formula & functional & remark & theoretical insulator gap [eV] \\
\hline
4H-SiC/amorphous Ge0.7Al0.3O1.85 interface & dielectric-dependent PBE0 & a learned potential made the glass & 6.759 \\
GaN/amorphous Al0.9Sc0.1O1.5 interface & dielectric-dependent PBE0 & a learned potential made the glass & 7.001 \\
4H-SiC/amorphous Si0.8Zn0.2O1.8 interface & dielectric-dependent PBE0 & a learned potential made the glass & 8.280 \\
4H-SiC/amorphous Al0.6Hf0.4O1.7 interface & dielectric-dependent PBE0 & a learned potential made the glass & 6.811 \\